First-principles data

MoAu2Pd2Te5 [Cmcm, #63] by r²SCAN+rVV10 → heat of formation -0.1 eV/atom